| Compound | Space group | Method | Result |
|---|---|---|---|
| Na2Be3Al2F14 | P21 | r²SCAN+rVV10 | density 2.45 g/cm3; energy above the convex hull of competing phases 19 meV/atom; cohesive energy of the solid 5.19 eV/atom |
| perovskite LuCeO₃ | - | r²SCAN+U | density 8.35 g/cm3; energy above the convex hull of competing phases 11 meV/atom |